Calculated properties

Cu2Ga2TeS3 (C2, No. 5)
functional: hybrid DFT (HSE06)
calculated smallest valence-to-conduction band separation at the same k-point: 1.80 eV
calculated SOC-corrected band gap: 1.76 eV

amorphous As29Ge23S24Se24
functional: r²SCAN+rVV10
remark: a learned potential made the glass; its conductivities tend to be high
glass-limit thermal conductivity at 300 K from Cahill's formula: 0.34 W/(m K)
κ_min (Cahill-Pohl, high-T limit): 0.35 W/(m K)
longitudinal sound velocity: 2.65 km s⁻¹
transverse sound speed cT: 1.51 km s⁻¹

Nb2Ni5 (Ibam, No. 72)
functional: a calculation of the electrons' pair interaction (RPA screening on LDA's bands)
dimensionless screened Coulomb repulsion μ: 0.37

ZrFeGa (Imma)
functional: DFT (r2SCAN)
reflectivity at 450 nm: 48 %
reflectivity at 550 nm: 51 %
reflectivity at 633 nm: 54 %
reflectivity at 650 nm: 54 %

TiMo2Si6 (C222)
functional: DFT (r2SCAN)
DOS at the Fermi level: 0.33 per eV per atom

ordered CdSe0.2S0.8 (R3m, No. 160), S-on-Se antisite defect (S_Se), under the most favorable growth conditions for the defect
functional: r²SCAN+rVV10 with HSE06 band edges
E_f(q = +1, EF = E_VBM): 0.29 eV
E_f(q = 0, EF = E_VBM): -0.08 eV

Sr2AuAl (P21/m, No. 11)
functional: DFT (r2SCAN)
imaginary part of the dielectric constant due to interband transitions at 0.5 eV: 59
imaginary part of the dielectric constant due to interband transitions at 0.75 eV: 34
imaginary part of the dielectric constant due to interband transitions at 1 eV: 18
imaginary part of the dielectric constant due to interband transitions at 1.25 eV: 15
imaginary part of the dielectric constant due to interband transitions at 1.5 eV: 15
imaginary part of the dielectric constant due to interband transitions at 2 eV: 7.9

Co2VSi2 (I4/mmm, No. 139)
functional: DFT (LDA)
average DOS within approximately ±0.2 eV of the Fermi level: 0.710 states/eV per atom
Voigt–Reuss–Hill shear modulus: 84.48 GPa
isotropic Young's modulus in the Voigt–Reuss–Hill (VRH) scheme: 223.9 GPa
elastic constant C11: 301.3 GPa
elastic constant C12: 157.6 GPa
elastic constant C13: 159.6 GPa

Ac3Ga5SnO14 (P321, No. 150)
functional: DFT (r2SCAN)
number of electrons in occupied 5f states per Ac atom: 0.4
occupied Ac 5f band center relative to the valence band maximum: -1.83 eV
number of electrons in occupied 5s states per Sn atom: 0.6
occupied Sn 5s band center relative to the valence band maximum: -5.76 eV
number of electrons in occupied 5p states per Sn atom: 0.9
occupied Sn 5p band center relative to the valence band maximum: -3.15 eV

Y2Se (Cmcm, No. 63)
functional: r²SCAN+rVV10
imaginary part of the dielectric constant due to interband transitions at 3 eV: 6.8
imaginary part of the dielectric constant due to interband transitions at 5 eV: 6.3

CaSnO3 (Pnma, No. 62), interstitial Ca (Ca_i)
functional: r²SCAN with HSE06 band edges
remark: further charges may be stable
number of unpaired electrons in the +2 charge state: 0.00
number of unpaired electrons in the +1 charge state: 1

RbMg4PAs2 (P4/mmm, No. 123), at the lattice parameters of CsMg4PAs2
functional: MACE-MPA-0 (machine-learned potential)
elastic constant C44: 1.90 GPa
VRH Poisson's ratio: 0.260

SrYb2(PO4)2·2H2O (C2/m)
functional: DFT (r2SCAN)
Re(ε) at 633 nm: 2.7
ε2 at 633 nm: 1.2

NaLuS2 (10-14) [R-3m] on top of CaCN2 (01-12) [R-3m]
functional: r²SCAN+rVV10 with HSE06 band edges
hole barrier from NaLuS2 into CaCN2: 0.37 eV
electron barrier from CaCN2 into NaLuS2: -1.24 eV

In2O(PO4) (P-1, No. 2)
functional: GW (G₀W₀@r²SCAN)
calculated electronic band gap: 4.06 eV

NbFePt3 (C2/c, No. 15)
functional: DFT (r2SCAN)
shortest Fe–Pt bond length: 2.69 angstrom
shortest Nb–Pt bond length: 2.72 angstrom
NN Pt–Pt separation: 2.75 angstrom

Na2Zn2(C2O4)3·2H2O (P21/c)
functional: r²SCAN+rVV10
single-crystal elastic constant C44: 9.9 GPa
single-crystal elastic constant C55: 12.0 GPa
single-crystal elastic constant C66: 18.1 GPa
single-crystal elastic constant C15: 7.4 GPa
single-crystal elastic constant C25: 7.4 GPa
single-crystal elastic constant C35: 4.2 GPa

CsNaSnO3 (Cmcm, No. 63), O 1s core level
functional: hybrid DFT (HSE06)
binding energy relative to the valence band maximum: 526.71 eV

Sc4Pd3Zn (001) surface (P4/mmm, No. 123), terminated by Pd over Sc and Zn
functional: DFT (r2SCAN)
work function: 4.15 eV

HfZrO4 (101) [P-1] on top of Pt (100) [Fm-3m]
functional: r²SCAN+rVV10
remark: an idealized interface; this method failed its lab check
inverse areal capacitance of the interface with ions free to relax: 0.8 m²/F
relaxed-ion equivalent oxide thickness change ΔEOT: 0.3 angstrom

MnVF6 (P-1, No. 2)
functional: r²SCAN+U
remark: without LO-TO splitting
ω_max(Γ): 584 1/cm

La2Rh2Zn (C2/c)
functional: DFT (r2SCAN)
single-crystal elastic constant C46: 7.9 GPa

InGaAlN3 (I4mm, No. 107)
functional: vdW-DF-cx
remark: doubtful: it includes the strain energy of another functional's geometry
enthalpy of formation: -0.50 eV per atom

BaSrMgP2 (Cmc21, No. 36)
functional: hybrid DFT (HSE06)
calculated electronic band gap: 1.80 eV